Simulation summary

According to MACE-MPA-0 (machine-learned potential), KSrTlCl6 (P312) has an E_form of -1.7 eV per atom.
According to r²SCAN+rVV10, monoclinic KOsONCl5 (P21/m) has a number of 2p electrons per nitrogen atom in filled states of 2.6, a normalized first moment of the occupied N 2p projected density of states about the VBM of -7.64 eV, a number of 3p electrons per chlorine atom in filled states of 5.4 and a normalized first moment of the occupied Cl 3p projected density of states about the VBM of -1.92 eV.
At the DFT (r2SCAN) level, tetragonal CdZnS4 (P-4) shows a magnetic moment of 0.0 μ_B/atom.
According to r²SCAN+rVV10 with HSE06 band edges, cubic LaAlO3(100) on a monoclinic BiVO4(010) substrate has a valence band offset ΔEv (positive if lower in BiVO4) of 0.17 eV and a conduction band offset ΔEc (positive if lower in BiVO4) of 1.90 eV.